{"compound": "Na2SnSe3", "space_group": "Cc", "method": "r2SCAN+rVV10", "remark": "without LO-TO splitting", "highest phonon wavenumber at q = 0 (without LO–TO splitting) [cm-1]": 270}
{"compound": "RuO(AsO4)", "space_group": "P4/n", "method": "DFT (r2SCAN)", "D_calc [g/cc]": 5.43, "energy of cohesion [eV per atom]": 4.43}
{"compound": "LiInGeO4", "space_group": "Imma", "method": "hybrid DFT (HSE06)", "calculated minimum vertical gap between the valence and conduction bands [eV]": 4.13}
{"compound": "sulvanite-type Cu3TaSe4", "method": "DFT (r2SCAN)", "E_f [eV per atom]": -0.60}